{"compound": "Ti₃V₂Sn₃", "space_group": "P6₃/mcm", "method": "r2SCAN", "density [g/cm³]": 6.85, "cohesive energy [eV/atom]": 4.44, "states at Fermi level [per eV per atom]": 0.49}
{"compound": "TaMoN2", "space_group": "P-6m2", "method": "r2SCAN", "density [g/cm³]": 12.11, "energy above competing phases [meV/atom]": 131, "cohesive energy [eV/atom]": 6.61, "states at Fermi level [per eV per atom]": 0.46}
{"compound": "zinc-blende ZnS", "space_group": "F4̄3m", "method": "r2SCAN", "density [g/cm³]": 4.14, "energy above competing phases [meV/atom]": -599, "cohesive energy [eV/atom]": 3.19, "measured": "density 4.08 g/cm³ (cubic), cohesive energy 609 kJ/mol (zinc blende)"}
{"compound": "AgZnNb3O9", "space_group": "Cc", "method": "r2SCAN", "density [g/cm³]": 5.72, "energy above competing phases [meV/atom]": 50, "cohesive energy [eV/atom]": 5.92}
{"compound": "γ-tellurium dioxide", "space_group": "P2₁2₁2₁", "method": "r2SCAN", "density [g/cm³]": 5.57, "energy above competing phases [meV/atom]": -64, "cohesive energy [eV/atom]": 3.71, "measured": "TeO2 (P41212): cohesive energy 3.57 eV per atom (heats of formation); TeO2 (paratellurite, P41212): density 5.9 g/cm³ (single crystal, 293 K)"}
{"compound": "LuPdPb", "space_group": "P6̄2m", "method": "PBE", "density [g/cm³]": 12.09, "energy above competing phases [meV/atom]": 14, "cohesive energy [eV/atom]": 4.26, "states at Fermi level [per eV per atom]": 0.35}
{"compound": "Li2AgB", "space_group": "P-3m1", "method": "r2SCAN", "density [g/cm³]": 3.95, "states at Fermi level [per eV per atom]": 0.22}
{"compound": "ScIr2BeB", "space_group": "I4mm", "method": "r2SCAN", "density [g/cm³]": 11.40, "energy above competing phases [meV/atom]": 74, "cohesive energy [eV/atom]": 6.41, "states at Fermi level [per eV per atom]": 0.17}
{"compound": "HfGeSi", "space_group": "Cmcm", "method": "r2SCAN", "density [g/cm³]": 9.10, "energy above competing phases [meV/atom]": 47, "cohesive energy [eV/atom]": 5.52, "states at Fermi level [per eV per atom]": 0.20}
{"compound": "NaSnTeI", "space_group": "Pmm2", "method": "r2SCAN+rVV10", "density [g/cm³]": 5.05, "energy above competing phases [meV/atom]": 17, "cohesive energy [eV/atom]": 3.00}
{"compound": "RbNa3O2", "space_group": "P4/nmm", "method": "r2SCAN", "density [g/cm³]": 3.27, "energy above competing phases [meV/atom]": 4, "cohesive energy [eV/atom]": 2.89}
{"compound": "BaAg2SiS4", "space_group": "I-42m", "method": "r2SCAN", "density [g/cm³]": 4.58, "cohesive energy [eV/atom]": 4.09}
{"compound": "Ta₄Os₄Rh", "space_group": "P4/mmm", "method": "PBE", "density [g/cm³]": 18.28, "energy above competing phases [meV/atom]": 67, "cohesive energy [eV/atom]": 8.23, "states at Fermi level [per eV per atom]": 0.87}
{"compound": "Mo₃Al₂Si₄", "space_group": "C222", "method": "r2SCAN", "density [g/cm³]": 6.03, "energy above competing phases [meV/atom]": 5, "cohesive energy [eV/atom]": 5.18, "states at Fermi level [per eV per atom]": 0.46}
{"compound": "Heusler Co2NbAl", "space_group": "Fm-3m", "method": "LDA", "density [g/cm³]": 7.94, "states at Fermi level [per eV per atom]": 0.71}
{"compound": "NaAlO2", "space_group": "Fd-3m", "method": "r2SCAN", "density [g/cm³]": 3.70, "energy above competing phases [meV/atom]": 114, "cohesive energy [eV/atom]": 5.29, "measured": "NaAlO2 (orthorhombic, Pna21): density 2.754 g/cm³"}